DFT results

Compound & Symmetry & Functional & DOS at EF with SOC [per eV per atom] \\
\hline
monoclinic strontium rhodium antimonide SrRh3Sb2 & C2/m & r2SCAN & 0.50 \\
Hf2AsSe2 & R-3m & r2SCAN+rVV10 & 0.28 \\
monoclinic strontium cerium iodide SrCeI4 & C2/c & r2SCAN & 0.68 \\
tetragonal magnesium palladium antimonide MgPd7Sb2 & I4/mmm & r2SCAN & 0.29 \\
Hf4C2BiSe & P-6m2 & r2SCAN & 0.29 \\
YbPt(CO3)2 & P-1 & r2SCAN & 0.69 \\
orthorhombic strontium iridium copper silicide Sr2Ir2CuSi3 & Amm2 & r2SCAN & 0.42 \\
tetragonal LaSbTe & P4/nmm & r2SCAN+rVV10 & 0.23 \\